First-principles data

- Bi₂Sr₂O₂Se₃ (space group C2/m), Pb_Bi defect, in the growth that favours it most: r²SCAN with HSE06 band edges formation energy with Fermi level in mid gap -0.20 eV
- Ca₃SbBO₃ (space group P6₃/mmc), V_B defect, in the growth that favours it most: r²SCAN with HSE06 band edges (remark: further charges may be stable) formation energy with Fermi level in mid gap 5.45 eV
- CuCaN (space group P4₂/mmc), Cu_Ca defect, in the growth that favours it most: r²SCAN with HSE06 band edges formation energy with Fermi level in mid gap 3.08 eV
- Zn3InGaO6 (space group R3m), In on Ga's site, in the growth that favours it most: r²SCAN with HSE06 band edges formation energy with Fermi level in mid gap 0.56 eV
- BeZnSi₂N₄ (space group I4̄), Pm_Zn defect, in the growth that favours it most: r²SCAN with HSE06 band edges (remark: further charges may be stable) formation energy with Fermi level in mid gap 3.66 eV
- SrAl₄O₇ (strontium dialuminate) (space group C2/c), V_Al defect, site 8f at 0.12 0.44 0.77, in the growth that favours it most: r²SCAN with HSE06 band edges formation energy with Fermi level in mid gap 3.45 eV
- Li₂Ti₆O₁₃ (lithium hexatitanate) (space group C2/m), Hᵢ defect, in the growth that favours it most: r²SCAN with HSE06 band edges formation energy with Fermi level in mid gap -0.18 eV
- Hg₃MgTe₄ (space group P4̄3m), Hg_Mg defect, in the growth that favours it most: r²SCAN+rVV10 with HSE06 band edges (remark: Its formation energy is below zero at every Fermi level, so either the crystal takes up this defect in bulk, or a competing phase that would limit it isn't listed) formation energy with Fermi level in mid gap -0.11 eV
- Rb₂(C₆HO₄Cl₂)₂(C₆H₂O₄Cl₂)·6H₂O (space group P1̄), V_C defect, site 2i at 0.48 0.1 0.15, in equilibrium with the phases into which the crystal would decompose: r²SCAN+rVV10 with HSE06 band edges formation energy with Fermi level in mid gap -0.01 eV
- ReI₃ (rhenium triiodide) (space group P2₁/m), Se_I defect, site 2e at 0.46 0.25 0.56, in equilibrium with the phases into which the crystal would decompose: r²SCAN+rVV10 with HSE06 band edges formation energy with Fermi level in mid gap 1.78 eV
- YCoO3 (space group Pnma), F on O's site, site 8d at 0.2 0.55 0.69, in equilibrium with the phases into which the crystal would decompose: r²SCAN with HSE06 band edges formation energy with Fermi level in mid gap 0.85 eV
- half-Heusler TaCoSn (space group F-43m), B on Sn's site, in the growth that favours it most: r²SCAN with HSE06 band edges (remark: further charges may be stable) formation energy with Fermi level in mid gap 3.52 eV
- C₁₈H₁₂Lu₂O₁₄ (space group P1̄), S_O defect, site 2i at 0.25 0.99 0.61, in equilibrium with the phases into which the crystal would decompose: r²SCAN+rVV10 with HSE06 band edges formation energy with Fermi level in mid gap 0.99 eV
- PdSeO3 (space group P21/m), interstitial Cu, in equilibrium with the phases into which the crystal would decompose: r²SCAN+rVV10 with HSE06 band edges (remark: further charges may be stable) formation energy with Fermi level in mid gap 1.89 eV
- B-Ta2O5 (space group C2/c), interstitial Mg, in the growth that favours it most: r²SCAN with HSE06 band edges (remark: further charges may be stable) formation energy with Fermi level in mid gap -2.33 eV
- Mg₂BO₃F (space group Pnma), S_F defect, in the growth that favours it most: r²SCAN with HSE06 band edges (remark: further charges may be stable) formation energy with Fermi level in mid gap 2.66 eV
- CdGeAsP (space group Cc), Ni on Ge's site, in the growth that favours it most: r²SCAN with HSE06 band edges formation energy with Fermi level in mid gap 1.93 eV
- NbOF₃ (niobium oxytrifluoride) (space group Cmcm), Oᵢ defect, in the growth that favours it most: r²SCAN+rVV10 with HSE06 band edges formation energy with Fermi level in mid gap 2.78 eV
- B3 zinc oxide, F_O defect, in the growth that favours it most: r²SCAN with HSE06 band edges (remark: further charges may be stable) formation energy with Fermi level in mid gap -0.81 eV
- BaMgO2 (space group P4/nmm), Ba vacancy, in the growth that favours it most: r²SCAN with HSE06 band edges (remark: further charges may be stable) formation energy with Fermi level in mid gap 0.81 eV
- Cu₂SrGeSe₄ (space group Ama2), V_Sr defect, in the growth that favours it most: r²SCAN with HSE06 band edges (remark: further charges may be stable) formation energy with Fermi level in mid gap 0.78 eV
- Hg₄MgS₅ (space group I4̄m2), V_S defect, site 2c at 0 0.5 0.25, in the growth that favours it most: r²SCAN+rVV10 with HSE06 band edges (remark: further charges may be stable) formation energy with Fermi level in mid gap 0.36 eV
- Ca2SiB2O7 (space group P-421m), Si vacancy, in the growth that favours it most: r²SCAN with HSE06 band edges (remark: further charges may be stable) formation energy with Fermi level in mid gap 3.21 eV
- BaAl₂O₇B₂ (space group R32), Oᵢ defect, in the growth that favours it most: r²SCAN with HSE06 band edges formation energy with Fermi level in mid gap 2.16 eV
- LaSrSbTe (space group R3m), Li_Sr defect, in the growth that favours it most: r²SCAN+rVV10 with HSE06 band edges formation energy with Fermi level in mid gap 0.87 eV
- ZrOS (space group P213), O vacancy, in the growth that favours it most: r²SCAN with HSE06 band edges (remark: further charges may be stable) formation energy with Fermi level in mid gap 0.83 eV
- CaGa₂Se₄ (calcium selenogallate) (space group Fddd), Hᵢ defect, in the growth that favours it most: r²SCAN with HSE06 band edges formation energy with Fermi level in mid gap 1.90 eV
- BaSnSi3O9 (space group P-6c2), Si vacancy, in the growth that favours it most: r²SCAN with HSE06 band edges formation energy with Fermi level in mid gap 5.89 eV
- ScBa₂O₃F (space group I4mm), Sc_Ba defect, site 2a at 0 0 0.28, in the growth that favours it most: r²SCAN with HSE06 band edges formation energy with Fermi level in mid gap 0.75 eV
- Bi₂Te₃ (bismuth telluride) (space group C2/m), Zr_Bi defect, site 4i at 0.23 0 0.69, in the growth that favours it most: r²SCAN+rVV10 with HSE06 band edges formation energy with Fermi level in mid gap 0.45 eV
- YLa₃O₆ (space group Ia3̄), Hᵢ defect, in the growth that favours it most: r²SCAN with HSE06 band edges (remark: further charges may be stable) formation energy with Fermi level in mid gap 0.39 eV
- Bi₂AsS₂ (space group C2/m), Cl_S defect, site 4i at 0.47 0 0.76, in the growth that favours it most: r²SCAN+rVV10 with HSE06 band edges formation energy with Fermi level in mid gap 0.22 eV